First-principles data

Calculations on tetragonal Ti2CrPtN [P4/mmm, #123] with r²SCAN yield a maximum spin moment within an atomic sphere of 2.30 μ_B.

Calculations on monoclinic Ag3US4 [P2/c, #13] with r²SCAN yield a maximum spin moment within an atomic sphere of 1.27 μ_B.

With r²SCAN+U, we obtain for monoclinic Ba2CoSi2O7 a maximum spin moment within an atomic sphere of 2.52 μ_B.